| Compound | Symmetry | Case | Functional | Mixing enthalpy [meV per atom] | Regular solution parameter Ω [eV per shared site] | Crystallographic density D$_x$ [g/cm3] | Unit-cell volume increase over the Vegard value [%] |
|---|---|---|---|---|---|---|---|
| ZrO1.875S0.125 | P21/c | random alloy | r²SCAN | 71.4 | 1.828 | 5.68 | -0.5 |